| Compound | Symmetry | Theory | Remark | Result |
|---|---|---|---|---|
| rhombohedral Li5Ge2 | R-3m, #166 | r²SCAN | - | cell volume V (hexagonal axes) 309.8 Å³; number of atoms in the cell 21; volume per atom 14.75 Å³ |
| β-Zn2P2O7 | C2/m, #12 | PBE | - | cell volume V (Z = 2) 246.8 Å³; volume per atom 11.22 Å³ |
| TaNb2Ru6Pt3 | C2/m | HSE06 | - | cell volume V 349.0 Å³; number of formula units Z 2; volume per atom 14.54 Å³ |
| trigonal Sc3TiC2 | P-3m1, #164 | r²SCAN | - | cell volume V 295.0 Å³; number of formula units Z 3 |
| Ni3In | P63/mmc | PET-OMat-S (machine-learned potential) | - | cell volume V 104.1 Å³; number of formula units Z 2 |
| cubic Rh | Fm-3m, #225 | r²SCAN | - | cell volume V 55.07 Å³; number of atoms in the cell 4 |
| tetragonal TeSe | P4/mmm, #123 | PBEsol | - | cell volume V 52.39 Å³; number of atoms in the cell 2 |
| orthorhombic V2NiSi6 | Immm, #71 | optB88-vdW | - | cell volume V 260.7 Å³; number of atoms in the cell 18 |
| tetragonal BaCa2Ti2O7 | I4/mmm, #139 | r²SCAN | - | cell volume V 303.1 Å³; number of atoms in the cell 24 |
| CsNa2AsO4 | I-42m | PBEsol | - | cell volume V 268.6 Å³; number of formula units Z 2 |
| orthorhombic Al4InP3Se3 | Pmm2, #25 | MACE-MPA-0 (machine-learned potential) | - | cell volume V 266.1 Å³; number of formula units Z 1; volume per atom 24.19 Å³ |
| orthorhombic Ag2GeO3 | Pmmn, #59 | PBEsol | - | cell volume V 162.0 Å³; number of formula units Z 2 |
| tetragonal Ag3In2Sn2 | I4mm, #107 | PBEsol | - | cell volume V (14 atoms) 300.5 Å³ |
| hexagonal ThPtSn | P6_3mc, #186 | r²SCAN | - | cell volume V (Z = 2) 147.0 Å³ |
| tetragonal Rb2HgGeSe4 | I-4, #82 | PBEsol | - | cell volume V 505.9 Å³; number of atoms in the cell 16 |
| rhombohedral perovskite GaLaO3 | - | PET-MAD-S 1.6+D3(BJ) (machine-learned potential) | - | cell volume V (hexagonal axes, Z = 6) 349.3 Å³ |
| cubic Cs3TeO4F | P-43m, #215 | HSE06 | - | cell volume V 240.5 Å³; number of atoms in the cell 9 |
| rhombohedral Cs2TeN2 | R-3m, #166 | LDA | - | cell volume V (hexagonal axes) 473.1 Å³; number of atoms in the cell 15 |
| trigonal MgZn3Se2Te2 | P3m1, #156 | HSE06 | - | cell volume V 216.7 Å³; number of formula units Z 1 |
| FeSeCl8 | Cm | r2SCAN+rVV10 | - | cell volume V (20 atoms) 514.4 Å³ |
| trigonal Al3PAs2 | P-3m1, #164 | PBEsol | - | cell volume V (6 atoms) 104.3 Å³ |
| LiZn7V7O24(SO4) | P1 | PBEsol | - | cell volume V 528.4 Å³; number of formula units Z 1 |
| Co3Cu5 | P4/mmm | LDA | - | cell volume V 84.59 Å³; number of formula units Z 1 |
| monoclinic Na2BiInSe4 | P2/m, #10 | r²SCAN | - | cell volume V 204.6 Å³; number of atoms in the cell 8 |
| orthorhombic RuSi | Pnma, #62 | PBEsol | - | cell volume V 106.2 Å³; number of formula units Z 4; volume per atom 13.28 Å³ |
| tetragonal BaCaPd2Si2 | P4mm, #99 | r²SCAN | - | cell volume V (6 atoms) 140.7 Å³ |
| orthorhombic Rh4NiGa2Sb | Pbam, #55 | PBE | - | cell volume V (16 atoms) 236.0 Å³ |
| tetragonal CuZn2ScSe4 | I-42m, #121 | PBE | - | cell volume V (Z = 2) 385.6 Å³; volume per atom 24.10 Å³ |
| orthorhombic AgCuIn | Imma, #74 | MACE-MPA-0 (machine-learned potential) | - | cell volume V 217.5 Å³; number of atoms in the cell 12; volume per atom 18.12 Å³ |
| tetragonal Fe2Ir4GaAl | P4/mmm, #123 | PBEsol | - | cell volume V (8 atoms) 107.1 Å³ |
| tetragonal In2GeO2 | I4/mmm, #139 | BEEF-vdW | doubtful: it relaxed to a cell whose proportions differ from the given one's by over 8% | cell volume V 183.4 Å³; number of atoms in the cell 10 |
| monoclinic Mg2Si3O8 | C2/m, #12 | SevenNet-l3i5 (machine-learned potential) | - | cell volume V (Z = 2) 240.7 Å³; volume per atom 9.258 Å³ |